DFT results

Q: What does GGA-PBEsol give for GeSi₂C₂Sn [Imm2]?
A: The cell volume V is 176.6 Å³, the number of formula units Z is 2 and the volume per atom is 14.72 Å³.

Task: estimate the GGA-PBEsol result for Sc2TaNbSe8 [C2].
Answer: unit-cell volume 532.4 Å³ and number of formula units Z 2

Q: What does GGA-PBE give for Pb₃HgSeTe₃ [Amm2]?
A: The unit-cell volume is 548.6 Å³ and the number of formula units Z is 2.

Task: estimate the GGA-PBEsol result for Ca2SrI6 [P-62m].
Answer: volume of the unit cell 311.2 Å³ and number of atoms in the cell 9

Q: What does HSEsol give for ZrSnS₃ [Pnma]?
A: The unit cell volume is 472.0 Å³, the number of formula units Z is 4 and the volume per atom is 23.60 Å³.

Q: What does HSEsol give for BaCdS₂ [Pnma]?
A: The unit cell volume (Z = 4) is 420.2 Å³.

Task: estimate the GGA-PBE result for MgAl₂HfO₆ [Imm2].
Answer: volume of the unit cell 196.3 Å³ and number of formula units Z 2

Task: estimate the r²SCAN result for GdHg₅ [Cmmm].
Answer: volume of the conventional unit cell (Z = 2) 289.9 Å³

Q: What does GGA-PBE give for Ni₂GeSi [P2₁]?
A: The volume of the unit cell is 101.2 Å³ and the number of formula units Z is 2.

Task: estimate the r²SCAN result for GaAlInN3 [Cc].
Answer: volume of the unit cell 295.1 Å³ and number of formula units Z 4

Q: What does r²SCAN give for MgScRhPt [P-42m]?
A: The unit-cell volume is 256.4 Å³ and the number of formula units Z is 4.

Task: estimate the r2SCAN+D3(BJ)-ATM result for CuIn₂AsS₂ [I4̄m2].
Answer: conventional cell volume (12 atoms) 279.2 Å³